Simulation summary

With DFT-r2SCAN, we obtain for Ti4WZn3 (space group P4/mmm) a C$_{11}$ of 184 GPa, a C$_{12}$ of 118 GPa, a C$_{13}$ of 103 GPa, a C$_{33}$ of 168 GPa, a C$_{44}$ of 85.2 GPa and a C$_{66}$ of 98.0 GPa.

With DFT-r2SCAN, we obtain for MgSnF4 (space group C2/c) a C$_{46}$ of 3.2 GPa.

Calculations on monoclinic CaCo$_{4}$O$_{8}$ (space group C2/m, monoclinic) with r²SCAN+U yield a C$_{11}$ of 301 GPa, a C$_{12}$ of 84.5 GPa, a C$_{13}$ of 36.5 GPa, a C$_{22}$ of 306 GPa, a C$_{23}$ of 40.9 GPa and a C$_{33}$ of 124 GPa.

With DFT-r2SCAN, we obtain for rhombohedral Hf$_{4}$C$_{3}$S (space group R$\bar{3}$m, rhombohedral) a C$_{11}$ of 409 GPa, a C$_{12}$ of 97.8 GPa, a C$_{13}$ of 111 GPa, a C$_{33}$ of 357 GPa, a C$_{44}$ of 133 GPa and a C$_{14}$ of -14.9 GPa.

With r²SCAN+U, we obtain for rhombohedral Mn$_{2}$FeTaO$_{6}$ (space group R3, rhombohedral) a C$_{11}$ of 316 GPa, a C$_{12}$ of 155 GPa, a C$_{13}$ of 120 GPa, a C$_{33}$ of 244 GPa, a C$_{44}$ of 71.4 GPa and a C$_{14}$ of 10.4 GPa.

Calculations on CaPd2PtB (space group P4mm) with DFT-r2SCAN yield a C$_{11}$ of 199 GPa, a C$_{12}$ of 113 GPa, a C$_{13}$ of 118 GPa, a C$_{33}$ of 188 GPa, a C$_{44}$ of 19.4 GPa and a C$_{66}$ of 77.7 GPa.

With r²SCAN+U, we obtain for NiFe3V2(PO4)6 (space group P1) a C$_{11}$ of 189 GPa, a C$_{12}$ of 134 GPa, a C$_{13}$ of 125 GPa, a C$_{22}$ of 212 GPa, a C$_{23}$ of 135 GPa and a C$_{33}$ of 223 GPa.

With DFT-r2SCAN, we obtain for hexagonal RhAuZn (space group P6$_{3}$/mmc, hexagonal) a C$_{11}$ of 231 GPa, a C$_{12}$ of 175 GPa, a C$_{13}$ of 112 GPa, a C$_{33}$ of 302 GPa and a C$_{44}$ of 29.2 GPa.

Calculations on rhombohedral Sc$_{4}$RhGa$_{2}$Al (space group R$\bar{3}$m, rhombohedral) with DFT-r2SCAN yield a C$_{11}$ of 161 GPa, a C$_{12}$ of 71.4 GPa, a C$_{13}$ of 52.0 GPa, a C$_{33}$ of 190 GPa, a C$_{44}$ of 37.7 GPa and a C$_{14}$ of -20.8 GPa.

Calculations on monoclinic Sc$_{4}$Pt$_{2}$Ga$_{5}$ (space group P2/m, monoclinic) with DFT-r2SCAN yield a C$_{11}$ of 193 GPa, a C$_{12}$ of 58.3 GPa, a C$_{13}$ of 72.5 GPa, a C$_{22}$ of 112 GPa, a C$_{23}$ of 71.5 GPa and a C$_{33}$ of 183 GPa.

Calculations on ZrIrGa (space group P-62m) with DFT-r2SCAN yield a C$_{11}$ of 284 GPa, a C$_{12}$ of 127 GPa, a C$_{13}$ of 159 GPa, a C$_{33}$ of 182 GPa and a C$_{44}$ of 86.7 GPa.

With r²SCAN+rVV10, we obtain for triclinic C$_{10}$H$_{9}$BrO$_{5}$ (space group P$\bar{1}$, triclinic) a C$_{44}$ of 5.5 GPa, a C$_{55}$ of 3.6 GPa, a C$_{66}$ of 3.5 GPa, a C$_{14}$ of 2.2 GPa, a C$_{15}$ of 1.1 GPa and a C$_{16}$ of -1.8 GPa.

With DFT-r2SCAN, we obtain for tetragonal SrFe$_{2}$As$_{2}$ (Sr-122) (space group I4/mmm, tetragonal) a C$_{11}$ of 125 GPa, a C$_{12}$ of 32.0 GPa, a C$_{13}$ of 40.2 GPa, a C$_{33}$ of 84.1 GPa, a C$_{44}$ of 25.9 GPa and a C$_{66}$ of 44.2 GPa.

Calculations on orthorhombic BaMgAgGa$_{2}$ (space group Imm2, orthorhombic) with DFT-r2SCAN yield a C$_{44}$ of 30.8 GPa, a C$_{55}$ of 30.9 GPa and a C$_{66}$ of 17.5 GPa.

Calculations on orthorhombic ZrPdP (space group Pnma, orthorhombic) with DFT-r2SCAN yield a C$_{44}$ of 86.7 GPa, a C$_{55}$ of 69.2 GPa and a C$_{66}$ of 89.3 GPa.

Calculations on tetragonal Ca$_{2}$NiAgN (space group P4/mmm, tetragonal) with DFT-r2SCAN yield a C$_{11}$ of 134 GPa, a C$_{12}$ of 25.0 GPa, a C$_{13}$ of 43.5 GPa, a C$_{33}$ of 236 GPa, a C$_{44}$ of 34.2 GPa and a C$_{66}$ of 25.6 GPa.